Computed values

Formula	Symmetry	Case	Functional	Result	lab value
orthorhombic Rb3AuGe4	No. 59	T/K = 300	r2SCAN	κ_L,a 0.43 W/(m·K); lattice thermal conductivity along the b axis 0.36 W/(m·K); κ_L along c 0.82 W/(m·K)	-
orthorhombic SrLaON	No. 51	T/K = 600	r2SCAN	κ_L,a 7.0 W/(m·K); lattice thermal conductivity along the b axis 4.1 W/(m·K); κ_L along c 3.9 W/(m·K)	-
NiZrTeO6	P-31c	at 300 K	r2SCAN+U	lattice thermal conductivity κ_L 4.4 W/(m·K); isotopically pure lattice thermal conductivity 4.5 W/(m·K); lattice thermal conductivity at a grain size of 100 nm 3.2 W/(m·K); lattice contribution to the thermal diffusivity 1.7 mm²/s; C_V 2.63 MJ/(m³ K); specific-heat-weighted anharmonic phonon linewidth in percent of frequency 2.2	-
ThFe4P12	Im-3	at 300 K	r2SCAN	lattice thermal conductivity κ_L 18 W/(m·K); isotopically pure lattice thermal conductivity 20 W/(m·K); lattice thermal conductivity at a grain size of 100 nm 12 W/(m·K); lattice contribution to the thermal diffusivity 7.4 mm²/s; C_V 2.46 MJ/(m³ K); specific-heat-weighted anharmonic phonon linewidth in percent of frequency 0.29	-
monoclinic Cu2NiO4	No. 15	T/K = 600	r2SCAN+U	lattice thermal conductivity κ_L 4.0 W/(m·K); isotopically pure lattice thermal conductivity 4.0 W/(m·K); lattice thermal conductivity at a grain size of 100 nm 3.3 W/(m·K); lattice contribution to the thermal diffusivity 1.0 mm²/s; C_V 3.94 MJ/(m³ K); specific-heat-weighted anharmonic phonon linewidth in percent of frequency 4.7	-
trigonal SrAl2Si2O8 (strontium aluminosilicate)	No. 165	T/K = 300	r2SCAN	κ_L,a 7.6 W/(m·K); lattice thermal conductivity along the b axis 7.6 W/(m·K); κ_L along c 4.3 W/(m·K)	-
rhombohedral Ba3YInS6	No. 167	T/K = 300	r2SCAN+rVV10	κ_L,a 1.8 W/(m·K); lattice thermal conductivity along the b axis 1.8 W/(m·K); κ_L along c 2.5 W/(m·K)	-
rhombohedral CoSi(BO3)2	No. 148	T/K = 300	r2SCAN+U	lattice thermal conductivity κ_L 21 W/(m·K); isotopically pure lattice thermal conductivity 21 W/(m·K); lattice thermal conductivity at a grain size of 100 nm 13 W/(m·K); lattice contribution to the thermal diffusivity 7.3 mm²/s; C_V 2.85 MJ/(m³ K); specific-heat-weighted anharmonic phonon linewidth in percent of frequency 0.79	-
BeI2	I41/acd	at 600 K	r2SCAN+rVV10	κ_L,a 0.40 W/(m·K); lattice thermal conductivity along the b axis 0.40 W/(m·K); κ_L along c 0.55 W/(m·K)	-
ZnMn2O4	I41/amd	at 600 K	r2SCAN+U	κ_L,a 10 W/(m·K); lattice thermal conductivity along the b axis 10 W/(m·K); κ_L along c 6.2 W/(m·K)	-
hexagonal RbCr3S3	No. 176	T/K = 300	r2SCAN	κ_L,a 0.72 W/(m·K); lattice thermal conductivity along the b axis 0.72 W/(m·K); κ_L along c 7.8 W/(m·K)	-
trigonal In2Ga4O9	No. 165	T/K = 300	r2SCAN	lattice thermal conductivity κ_L 7.2 W/(m·K); isotopically pure lattice thermal conductivity 7.2 W/(m·K); lattice thermal conductivity at a grain size of 100 nm 4.7 W/(m·K); lattice contribution to the thermal diffusivity 2.4 mm²/s; C_V 2.98 MJ/(m³ K); specific-heat-weighted anharmonic phonon linewidth in percent of frequency 2.3	-
rhombohedral Ba3WO6 (tribarium tungstate)	No. 148	T/K = 600	r2SCAN	lattice thermal conductivity κ_L 1.6 W/(m·K); isotopically pure lattice thermal conductivity 1.6 W/(m·K); lattice thermal conductivity at a grain size of 100 nm 1.3 W/(m·K); lattice contribution to the thermal diffusivity 0.75 mm²/s; C_V 2.13 MJ/(m³ K); specific-heat-weighted anharmonic phonon linewidth in percent of frequency 6.8	-
tetragonal KNiPS4	No. 136	T/K = 300	r2SCAN+rVV10	lattice thermal conductivity κ_L 1.3 W/(m·K); isotopically pure lattice thermal conductivity 1.3 W/(m·K); lattice thermal conductivity at a grain size of 100 nm 1.2 W/(m·K); lattice contribution to the thermal diffusivity 0.91 mm²/s; C_V 1.39 MJ/(m³ K); specific-heat-weighted anharmonic phonon linewidth in percent of frequency 4.7	-
orthorhombic ZrO2 (zirconium(IV) oxide)	No. 62	T/K = 300	r2SCAN	lattice thermal conductivity κ_L 15 W/(m·K); isotopically pure lattice thermal conductivity 16 W/(m·K); lattice thermal conductivity at a grain size of 100 nm 9.0 W/(m·K); lattice contribution to the thermal diffusivity 6.0 mm²/s; C_V 2.59 MJ/(m³ K); specific-heat-weighted anharmonic phonon linewidth in percent of frequency 1.6	ZrO2 (fluorite, Fm-3m): thermal conductivity 2.1 W/(m K)
Ba2SrTeO6	C2/m	at 300 K	r2SCAN	κ_L,a 1.0 W/(m·K); lattice thermal conductivity along the b axis 0.99 W/(m·K); κ_L along c 1.0 W/(m·K)	-